| Crystal | Space group | Method | Result |
|---|---|---|---|
| MoPb2 | P6222 | PBE | unit cell volume (9 atoms) 204.2 Å³ |
| AlCuGaIr | Cmme | r²SCAN+SOC | unit cell volume (16 atoms) 214.2 Å³ |
| AlBP$_2$ | R3m | PBE | unit cell volume (hexagonal axes) 194.3 Å³; number of formula units Z 3 |
| GeLaPd$_2$Sb | P4/nmm | WC | unit cell volume (Z = 2) 208.9 Å³ |
| BiSbSr$_4$ | Cmcm | PBE+D3(BJ) | unit cell volume 900.0 Å³; number of atoms in the cell 24 |
| Al$_8$SSe$_5$Te$_2$ | Pm | PBE+D3(BJ) | unit cell volume 412.6 Å³; number of formula units Z 1 |
| Mo$_2$SnTe$_8$Ti | C2/m | SevenNet-0 (machine-learned potential) | unit cell volume 745.5 Å³; number of atoms in the cell 24 |
| BiCuSeTe | R$\bar{3}$m | rev-vdW-DF2 | unit cell volume (hexagonal axes, Z = 6) 648.9 Å³; volume per atom 27.04 Å³ |